First-principles data

| Crystal | Space group | System | Theory | Remark | Result | measured |
|---|---|---|---|---|---|---|
| HfZrGe2O8 | P-42m | - | WC | - | calculated VBM–CBM gap 1.0 eV | - |
| MgCo2Ga3 | Cmcm | - | DFT-r2SCAN | - | calculated VBM–CBM gap 0.0 eV | - |
| Rb4H4Te2O10·10H2O | P-1 | - | DFT-r2SCAN | - | Pugh ratio (K/G) 2.66; longitudinal wave velocity 3.82 km/s; S-wave velocity V_S 1.91 km/s; average elastic wave velocity v_m 2.14 km/s; Debye temperature 291 K; glass limit of κ_lat 0.88 W/m·K | - |
| zinc(II) oxide | F-43m | - | DFT-r2SCAN | - | crystal density 5.73 g/cc; formation energy ΔE_cp relative to the most competing phases 9 meV per atom; E_coh 3.78 eV per atom | ZnO (P63mc): cohesive energy 3.78 eV per atom; ZnO (zincite, P63mc): density 5.606 g/cm³ |
| Sc3Pt2 | - | (10-10) film, about 12 Å thick, with Ag for the outermost Pt | HSE12s | - | calculated VBM–CBM gap 0.0 eV | - |
| amorphous 76.6SiO2·17TiO2·6.4Al2O3 | - | - | r²SCAN+rVV10 | a learned potential made the glass; this method failed its lab check; its conductivities tend to be low | Allen–Feldman thermal conductivity κ_AF at T = 100 K 0.458 W/m·K; Allen–Feldman thermal conductivity κ_AF at T = 150 K 0.634 W/m·K; Allen–Feldman thermal conductivity κ_AF at T = 200 K 0.755 W/m·K; Allen–Feldman thermal conductivity κ_AF at T = 250 K 0.843 W/m·K; Allen–Feldman thermal conductivity κ_AF at T = 400 K 0.999 W/m·K; Allen–Feldman thermal conductivity κ_AF at T = 500 K 1.06 W/m·K | - |
| Ba-Ir-Pt-Au compound Ba8IrPtAu2 | P2/m | - | DFT-r2SCAN | - | bare plasma frequency ω_pl 1.93 eV; RMS Fermi velocity 3.79 ×10⁵ m/s; lowest Drude plasma frequency 1.76 eV; maximum plasma frequency 2.02 eV | - |
| indium aluminum phosphide (InAl2P3) | Imm2 | - | TASK | - | calculated minimum direct energy gap 2.561 eV | - |
| Sr-Zn-Bi compound Sr3Zn2Bi4 | C2/m | - | r²SCAN+rVV10 | - | unscreened free-carrier plasma energy ħω_p 2.07 eV; minimum unscreened ħω_p over polarizations 0.96 eV; first (lowest) plasmon energy 11.53 eV; solar absorptance of an opaque sample 60 %; light transmittance τ_v of a 10 nm layer 26 %; hyperbolic bandwidth 0.29 eV | - |
| TbPdGe2 | Immm | - | DFT-r2SCAN | metallic, and in good metals electrons carry most of the heat | Pugh ratio (K/G) 2.19; longitudinal wave velocity 4.49 km/s; S-wave velocity V_S 2.39 km/s; average elastic wave velocity v_m 2.67 km/s; Debye temperature 296 K; glass limit of κ_lat 0.72 W/m·K | - |
| barium gallium niobium oxide (Ba2GaNbO6) | Fm-3m | N incorporated on the O sublattice (N_O), at the chemical potential limit most favorable to the defect | r²SCAN with HSE06 band edges | - | formation energy (E_F = E_g/2) 1.92 eV | - |
| strontium cerium oxide (Sr2Ce2O5) | Pbam | elements: metals | DFT-r2SCAN | - | formation energy E_f of the most favorable swap defect between two different elements 0.04 eV | - |